With PBE, we obtain for MgSnN2 (space group R-3m, No. 166) a unit-cell volume (hexagonal axes) of 190.3 Å³ and a number of atoms in the cell of 12.

Calculations on MgCd2Se3 (space group P3m1, No. 156) with PET-OMat-S+D3(BJ) (machine-learned potential) yield a unit cell volume (Z = 2) of 332.7 Å³.

With PBEsol, we obtain for Pb2Sn3HgTe6 (space group C2/m, No. 12) a unit cell volume (24 atoms) of 748.0 Å³.

Calculations on Ce2O2S (space group P-3m1, No. 164) with LDA+U yield a cell volume V of 91.70 Å³ and a number of formula units Z of 1.

Calculations on Cu2AlSi (space group Fm-3m, No. 225) with r²SCAN+rVV10 yield a volume of the unit cell of 205.8 Å³, a number of formula units Z of 4 and a volume per atom of 12.86 Å³.

With r²SCAN+rVV10, we obtain for Cs2AgHgF6 (space group I4/mmm, No. 139) a cell volume V (Z = 2) of 368.4 Å³ and a volume per atom of 18.42 Å³.

Calculations on SrIr2 (space group Fd-3m, No. 227) with r2SCAN yield a cell volume V (24 atoms) of 455.9 Å³.

With r²SCAN+U, we obtain for NaFeO3 (space group Fddd, No. 70) a cell volume V (80 atoms) of 885.6 Å³.

Calculations on V3N (space group P6_322, No. 182) with PBEsol yield a unit cell volume (8 atoms) of 89.25 Å³.

Calculations on Pr5CuBi3 (space group P6_3/mcm, No. 193) with r2SCAN yield a unit-cell volume of 541.6 Å³, a number of formula units Z of 2 and a volume per atom of 30.09 Å³.

Calculations on ZrPtSSe3 (space group P3m1) with HSE06+D3(BJ) yield a cell volume V (6 atoms) of 128.0 Å³.

Calculations on Hf3TeSe2H3I3 (space group Cm) with rVV10 yield a unit cell volume of 527.5 Å³ and a number of formula units Z of 2.

With PET-MAD-S 1.6+D3(BJ) (machine-learned potential), we obtain for t-ZrO2 a cell volume (6 atoms) of 67.16 Å³.

With r2SCAN, we obtain for LiCdF3 (space group Pm-3m, No. 221) a cell volume (Z = 1) of 82.06 Å³.

With r2SCAN, we obtain for CoGaGe (space group P4/nmm) a unit-cell volume of 85.14 Å³ and a number of formula units Z of 2.

Calculations on RbZr2S3 (space group P-3m1, No. 164) with r2SCAN yield a conventional cell volume of 131.5 Å³ and a number of formula units Z of 1.

With PET-OMat-S (machine-learned potential), we obtain for ordered Ba0.5Sr0.5MgSi0.5Ge0.5 (space group Imm2, No. 44) a unit cell volume (24 atoms) of 666.1 Å³.

Calculations on ordered Hg0.25Cd0.75Se (space group R3m, No. 160) with r2SCAN yield a cell volume (hexagonal axes) of 698.4 Å³ and a number of atoms in the cell of 24.

With PBEsol, we obtain for RuNiGe4 (space group R-3m, No. 166) a cell volume (hexagonal axes, Z = 3) of 286.8 Å³ and a volume per atom of 15.93 Å³.

Calculations on Mg4H7F (space group Cm, No. 8) with HSE06 yield a unit cell volume of 757.9 Å³ and a number of atoms in the cell of 48.

Calculations on Pd2TiSb (space group P4/mmm, No. 123) with r2SCAN yield a unit cell volume of 66.60 Å³ and a number of atoms in the cell of 4.

With rVV10, we obtain for Hf2SnS2Se4 (space group P3m1, No. 156) a cell volume (Z = 1) of 226.3 Å³.

With PBEsol, we obtain for CaSb2 (space group Cmcm, No. 63) a volume of the unit cell (Z = 4) of 325.7 Å³.

Calculations on Zr3Sc2Zn (space group P4/mmm, No. 123) with PET-OMat-S (machine-learned potential) yield a conventional cell volume (6 atoms) of 132.0 Å³.

Calculations on spinel Cu2GeO4 with PBEsol yield a cell volume V (Z = 4) of 307.2 Å³ and a volume per atom of 10.97 Å³.

With r²SCAN+rVV10, we obtain for CuCdBS3 (space group Cc) a unit cell volume of 418.3 Å³ and a number of formula units Z of 4.

Calculations on chalcopyrite AgAlS2 with r²SCANh yield a cell volume V (Z = 4) of 339.5 Å³.

Calculations on Rh4NiAu (space group P4/mmm, No. 123) with LDA yield a volume of the unit cell (6 atoms) of 80.02 Å³ and a volume per atom of 13.34 Å³.

With PET-MAD-S 1.6 (machine-learned potential), we obtain for RaPbSe2 (space group R-3m) a unit-cell volume (hexagonal axes) of 417.9 Å³, a number of atoms in the cell of 12 and a volume per atom of 34.83 Å³.

Calculations on ordered In0.8Al0.2Sb (space group I-4, No. 82) with r²SCAN+D3(BJ) yield a unit cell volume of 668.1 Å³ and a number of atoms in the cell of 20.

With r2SCAN, we obtain for Sm3Bi (space group Pm-3m, No. 221) a unit cell volume (4 atoms) of 119.4 Å³.

Calculations on rock salt NbN with r2SCAN yield a volume of the conventional unit cell of 85.84 Å³ and a number of atoms in the cell of 8.